Calculated properties

## Na₂SnSeCl₂ (P4/nmm)
r2SCAN+rVV10 results
net magnetization: 0.00 μB/atom